Simulation summary

Compound & Space group & Functional & Result \\
\hline
AmMn$_{3}$Ra$_{4}$O$_{12}$ & R$\bar{3}$m, no. 166 & r2SCAN+U shifted to the HSE06 gap & long-wavelength limit of the optical refractive index n$_{∞}$ 2.24; clamped-ion dielectric permittivity ε(∞) 5.01; real part of the complex refractive index at 589 nm 2.34; birefringence in the long-wavelength limit 0.135; Δn at 589 nm 0.191; reciprocal dispersive power 14 \\
ZnTlAsO$_{4}$ & P2$_{1}$, no. 4 & r2SCAN shifted to the HSE06 gap & long-wavelength limit of the optical refractive index n$_{∞}$ 1.88; clamped-ion dielectric permittivity ε(∞) 3.53; real part of the complex refractive index at 589 nm 1.92; birefringence in the long-wavelength limit 0.007; Δn at 589 nm 0.008; reciprocal dispersive power 28 \\
C$_{42}$H$_{24}$N$_{4}$ & P$\bar{1}$, no. 2 & r2SCAN+rVV10 shifted to the HSE06 gap & long-wavelength limit of the optical refractive index n$_{∞}$ 2.39; clamped-ion dielectric permittivity ε(∞) 5.69; birefringence in the long-wavelength limit 0.667; Δn at 589 nm 0.634; direct absorption onset at α = 1 μm⁻¹ 0.87 eV; calculated excess of the optical onset over the energy gap 0.02 eV \\
FeScAs$_{2}$O$_{8}$ & I$\bar{4}$m2, no. 119 & r2SCAN+U shifted to the HSE06 gap & long-wavelength limit of the optical refractive index n$_{∞}$ 1.99; clamped-ion dielectric permittivity ε(∞) 3.97; real part of the complex refractive index at 589 nm 2.05; birefringence in the long-wavelength limit 0.127; Δn at 589 nm 0.136; reciprocal dispersive power 22 \\
SnCdAg$_{2}$Se$_{2}$S$_{2}$ & C2, no. 5 & r2SCAN+rVV10 shifted to the HSE06 gap & long-wavelength limit of the optical refractive index n$_{∞}$ 2.69; clamped-ion dielectric permittivity ε(∞) 7.23; real part of the complex refractive index at 589 nm 2.81; birefringence in the long-wavelength limit 0.098; Δn at 589 nm 0.267; direct absorption onset at α = 1 μm⁻¹ 1.05 eV \\
CuCsCl$_{2}$ & R$\bar{3}$m, no. 166 & r2SCAN+rVV10 shifted to the HSE06 gap & long-wavelength limit of the optical refractive index n$_{∞}$ 1.49; clamped-ion dielectric permittivity ε(∞) 2.21; real part of the complex refractive index at 589 nm 1.50; birefringence in the long-wavelength limit 0.068; Δn at 589 nm 0.070; reciprocal dispersive power 39 \\
CaCs$_{4}$Ge$_{3}$Br$_{12}$ & Im$\bar{3}$m, no. 229 & r2SCAN+rVV10 shifted to the HSE06 gap & long-wavelength limit of the optical refractive index n$_{∞}$ 2.24; clamped-ion dielectric permittivity ε(∞) 5.00; real part of the complex refractive index at 589 nm 2.71; direct absorption onset at α = 1 μm⁻¹ 2.15 eV; calculated excess of the optical onset over the energy gap 0.02 eV; direct absorption onset at α = 10 μm⁻¹ 2.48 eV \\
LaRb$_{3}$Br$_{6}$ & P2$_{1}$/c, no. 14 & r2SCAN+rVV10 shifted to the HSE06 gap & long-wavelength limit of the optical refractive index n$_{∞}$ 1.66; clamped-ion dielectric permittivity ε(∞) 2.76; real part of the complex refractive index at 589 nm 1.69; birefringence in the long-wavelength limit 0.008; Δn at 589 nm 0.008; reciprocal dispersive power 37 \\
Ra3CaTa2O9 & P-3m1 & r2SCAN shifted to the HSE06 gap & long-wavelength limit of the optical refractive index n$_{∞}$ 2.03; clamped-ion dielectric permittivity ε(∞) 4.12; real part of the complex refractive index at 589 nm 2.07; birefringence in the long-wavelength limit 0.020; Δn at 589 nm 0.022; reciprocal dispersive power 37 \\
SnCu$_{2}$Cl$_{6}$ & R3, no. 146 & r2SCAN+rVV10 shifted to the HSE06 gap & long-wavelength limit of the optical refractive index n$_{∞}$ 2.08; clamped-ion dielectric permittivity ε(∞) 4.33; real part of the complex refractive index at 589 nm 2.32; birefringence in the long-wavelength limit 0.185; Δn at 589 nm 0.380; direct absorption onset at α = 1 μm⁻¹ 2.28 eV \\
Ru2OF5 & P3121 & r2SCAN shifted to the HSE06 gap & long-wavelength limit of the optical refractive index n$_{∞}$ 2.80; clamped-ion dielectric permittivity ε(∞) 7.81; real part of the complex refractive index at 589 nm 4.16; birefringence in the long-wavelength limit 0.304; Δn at 589 nm 0.505; direct absorption onset at α = 1 μm⁻¹ 1.76 eV \\
VOF$_{3}$ & Cm, no. 8 & r2SCAN+rVV10 shifted to the HSE06 gap & long-wavelength limit of the optical refractive index n$_{∞}$ 1.85; clamped-ion dielectric permittivity ε(∞) 3.43; real part of the complex refractive index at 589 nm 1.89; birefringence in the long-wavelength limit 0.183; Δn at 589 nm 0.194; reciprocal dispersive power 28 \\